Simulation summary

Formula	Space group	System	Method	Remark	Result
trigonal V5WC3	P3m1	-	DFT-LDA	-	energy of formation -0.46 eV per atom
orthorhombic Ca2Au3Ge	Pmm2	-	r2SCAN meta-GGA	-	elastic constant (C11) 62.9 GPa; elastic constant (C12) 37.9 GPa; elastic constant (C13) 44.0 GPa; elastic constant (C22) 152 GPa; elastic constant (C23) 80.1 GPa; elastic constant (C33) 147 GPa
triclinic Ta3NbSb4O4	P1	-	MACE-MPA-0 (machine-learned potential)	-	shear modulus (Hill average) 28.14 GPa; Young's modulus (Hill average) 75.71 GPa; Poisson's ratio (Hill average) 0.345; longitudinal speed of sound in a polycrystal 3.643 km/s; transverse speed of sound in a polycrystal 1.772 km/s; elastic Debye temperature 224.8 K
orthorhombic AsSe	P212121	-	r²SCAN+rVV10	-	electron density of states mass 0.90 m_e; effective density of conduction states at 300 K 2.1e+19 per cm³; distance to the next conduction band 0.13 eV; hole mass 1.3 m_e; hole density of states mass 1.2 m_e; effective density of valence states at 300 K 3.5e+19 per cm³
Fr2PaAt6	Fm-3m	-	r²SCAN+rVV10	-	computed band gap 1.11 eV
orthorhombic La3Ge4	Cmcm	-	r2SCAN meta-GGA	-	volume 25.9 Å³ per atom
tetragonal Ti2Mn3Al	P4/mmm	-	r2SCAN meta-GGA	-	absorption of a small sphere in water (400 to 700 nm) 14 μm²/μm³; absorption of a small sphere in water (700 to 1350 nm) 6.2 μm²/μm³
cubic Sm3Sb5O12	I-43m	-	r2SCAN meta-GGA	-	elastic constant (C11) 136 GPa; elastic constant (C12) 33.3 GPa; elastic constant (C44) 40.6 GPa
gamma-ZrH	-	ε_biax = +1.6% in the (001) plane	PET-MAD-S 1.6 (machine-learned potential)	-	lowest optical phonon at the zone centre (negative if imaginary) 143.8 cm⁻¹
monoclinic C2H10CdCl4N2	P21/c	-	r²SCAN+rVV10	-	elastic constant (C44) 11.9 GPa; elastic constant (C55) 9.5 GPa; elastic constant (C66) 9.3 GPa; elastic constant (C15) 0.7 GPa; elastic constant (C25) -1.8 GPa; elastic constant (C35) 1.2 GPa
VB2O4	C2/c	-	r²SCAN+U	-	mean Bader basin volume (V) 9.6 Å³; mean Bader basin volume (B) 1.2 Å³; mean Bader basin volume (O) 11.1 Å³
tetragonal MgHgCd2Te4	I-42m	-	HSE06 hybrid DFT	-	computed least direct gap 1.60 eV
monoclinic LaPd2Zn2	C2/m	-	r2SCAN meta-GGA	-	states at the Fermi level per eV per atom of its element (La 5d) 1.10; states at the Fermi level per eV per atom of its element (La 4f) 0.11; states at the Fermi level per eV per atom of its element (Pd 4d) 0.17; states at the Fermi level per eV per atom of its element (Zn 3d) 0.009
orthorhombic MnScAlS4	Imma	-	r2SCAN meta-GGA	-	hole mass (along b) 0.57 m_e; hole mass (along a) 0.64 m_e; hole mass (along c) 10 m_e
triclinic C12H13CuN3O6	P-1	-	r²SCAN+rVV10 shifted to the HSE06 gap	-	computed onset above band gap 0.19 eV; onset of direct absorption at 10 per μm 2.61 eV; direct absorption at 589 nm 0.00 per μm; efficiency of an ideal solar cell 0.5 μm thick by direct absorption 9.8 %
tetragonal LaScAs	P4/nmm	-	r2SCAN meta-GGA	-	density 5.741 g/cm³; mean distance to the nearest neighbour 2.979 Å; lattice constant a 4.263 Å; lattice constant c 8.237 Å; mean distance from the La site to its 4 nearest neighbours 3.171 Å
rhombohedral CaMg3Te4	R-3m	-	HSE06 with spin-orbit coupling where it matters, averaged at 300 K, over all directions	-	mean hole mass in HSE06 0.51 mₑ
melt-quenched amorphous Fe75Ta16W9	-	-	r2SCAN meta-GGA	a learned potential made the glass	density 10.999 g/cm³; mean coordination 12.75; mean bond length 2.674 Å; formation energy 0.182 eV/atom
monoclinic HfNb5C4	C2/m	-	r2SCAN meta-GGA	-	plasma frequency 3.01 eV; rms Fermi velocity 3.58 ×10⁵ m/s; resistivity times mean free path 21.7 ×10⁻¹⁶ Ω m²; lowest plasma frequency 2.22 eV; highest plasma frequency 3.48 eV; resistivity times mean free path along best axis 16.8 ×10⁻¹⁶ Ω m²
cubic HfO2(110) on top of cubic Ca3BiN(110)	-	-	r²SCAN+rVV10 with HSE06 band edges	-	valence offset (film less substrate) -5.11 eV; conduction offset (film less substrate) -0.39 eV
triclinic Cu2PuCl8	P-1	-	r²SCAN+U+rVV10	-	magnetisation 0.086 T
tetragonal Ti2RhPtCu2Al2	P-4m2	-	r2SCAN meta-GGA	-	interband ε2 (0.5 eV) 6.3; interband ε2 (0.75 eV) 2.2; interband ε2 (1 eV) 16; interband ε2 (1.25 eV) 44; interband ε2 (1.5 eV) 31; interband ε2 (2 eV) 20
tetragonal MgHg4Se5	I-4m2	-	HSE06 + spin-orbit coupling	-	undoped carriers of each sign (300 K) 4.3e+15 per cm³; undoped carriers of each sign (600 K) 3.3e+17 per cm³; undoped carriers of each sign (900 K) 1.9e+18 per cm³
orthorhombic Ba2PdAuAl4	Amm2	-	r2SCAN meta-GGA	-	wavelength (dip in reflectance) 410 nm; reflectance (dip in reflectance) 38 %
ZrAuAl2	-	(001) film, about 13 Å thick (on the ordered crystal's own axes), with In for the outermost Al	TM	-	density of states within about 0.2 eV of the Fermi level 0.687 states/eV per atom
orthorhombic AgInS2	-	-	r2SCAN meta-GGA	-	shear modulus 15 GPa; Young's modulus 41 GPa
tetragonal Li2HgSiSe4	I-4	-	PET-MAD-S 1.6 (machine-learned potential)	-	lowest optical phonon at the zone centre (negative if imaginary) 44.41 cm⁻¹
trigonal Co4S3OCl4	P3m1	-	rVV10	-	lowest optical phonon at the zone centre (negative if imaginary) 150.7 cm⁻¹
trigonal Zn5Se4S	P3m1	-	r2SCAN meta-GGA	signs depend on the cell's orientation	electrons' part of the Pockels coefficient (r33) 2.26 pm/V; electrons' part of the Pockels coefficient (r13) -0.87 pm/V; electrons' part of the Pockels coefficient (r51) -0.86 pm/V; electrons' part of the Pockels coefficient (r22) 0.07 pm/V
Ti5Fe4Al	P4/mmm	-	r2SCAN meta-GGA	-	absorption of a small sphere in water (400 to 700 nm) 11 μm²/μm³; absorption of a small sphere in water (700 to 1350 nm) 4.8 μm²/μm³
Ni2GaSnAl	P2/m	-	r²SCAN+rVV10	-	computed band gap 0.00 eV
trigonal Cr3SCl7	P3m1	-	r²SCAN+U+rVV10	-	effective density of valence states at 300 K 2.9e+20 per cm³; distance to the next valence band of its spin 0.22 eV; distance to the valence top of the other spin 0.46 eV